formula & symmetry & theory & average interband ε₂ between 800 and 2500 nm \\
\hline
Ca$_{4}$InGeN$_{2}$ & Amm2, no. 38 & DFT (r2SCAN) & 14 \\
Ba$_{3}$Zn$_{2}$Si$_{4}$ & C2/m, no. 12 & DFT (r2SCAN) & 13 \\
Ti$_{2}$FeAl & P4/mmm, no. 123 & DFT (r2SCAN) & 32 \\
ZrNiRh2 & P4/mmm & DFT (r2SCAN) & 32 \\
LiSrPd & P4/nmm, no. 129 & DFT (r2SCAN) & 20 \\
Ca2CuIrN2 & Pmmm & DFT (r2SCAN) & 9.3 \\
Rh$_{6}$ZnP$_{4}$ & P-6m2, no. 187 & DFT (r2SCAN) & 26 \\
HoPtAs & P6$_{3}$/mmc, no. 194 & DFT (r2SCAN) & 23 \\
Hf$_{5}$Si$_{4}$ & P6$_{3}$/mcm, no. 193 & DFT (r2SCAN) & 28 \\
Sc$_{4}$GeAs$_{2}$S & P2/m, no. 10 & DFT (r2SCAN) & 17 \\
LaYGaAl & Amm2, no. 38 & DFT (r2SCAN) & 28 \\
TaNbPd$_{2}$B$_{2}$ & Amm2, no. 38 & DFT (r2SCAN) & 29 \\
MgSi & Pnma, no. 62 & DFT (r2SCAN) & 15 \\
Ti$_{2}$NiCu$_{3}$ & Fddd, no. 70 & DFT (r2SCAN) & 51 \\
Pt$_{3}$Bi$_{2}$S$_{2}$ & C2/m, no. 12 & DFT (r2SCAN) & 26 \\
Y$_{3}$IrAl$_{3}$GeSi & P-6, no. 174 & DFT (r2SCAN) & 11 \\
Sr$_{2}$AgIn$_{4}$Al$_{3}$ & P-4m2, no. 115 & DFT (r2SCAN) & 27 \\
Cu$_{3}$Pt$_{3}$Te$_{8}$ & R-3m, no. 166 & r²SCAN+rVV10 & 21 \\
CaLaRhPd & Amm2 & DFT (r2SCAN) & 38 \\
ScRhAu & P6$_{3}$/mmc, no. 194 & DFT (r2SCAN) & 22 \\
PdPt$_{5}$Zn$_{2}$ & Pbam, no. 55 & DFT (r2SCAN) & 39 \\
Y$_{3}$Rh$_{2}$PtSn$_{3}$ & P-62m, no. 189 & DFT (r2SCAN) & 17 \\
MgHfZnGa & Pmmm, no. 47 & DFT (r2SCAN) & 22 \\
Sc3Co2Ru & P4/mmm & DFT (r2SCAN) & 31 \\
Cu$_{9}$Fe$_{9}$S$_{16}$ & P-42m, no. 111 & DFT (r2SCAN) & 8.5 \\
pašavaite (Pd$_{3}$Pb$_{2}$Te$_{2}$) & - & DFT (r2SCAN) & 26 \\
ScHf$_{3}$Ni$_{4}$ & Pm, no. 6 & DFT (r2SCAN) & 41 \\
CaRhSn$_{2}$ & Cmcm, no. 63 & DFT (r2SCAN) & 26 \\
SrCaMg$_{2}$Sn$_{2}$ & P-3m1, no. 164 & DFT (r2SCAN) & 5.3 \\
TiVCP & P63mc & DFT (r2SCAN) & 42 \\
CaLaCo$_{4}$B$_{4}$ & P4/mmm, no. 123 & DFT (r2SCAN) & 21 \\
LaNi$_{2}$Sn$_{2}$ & I4/mmm, no. 139 & DFT (r2SCAN) & 16 \\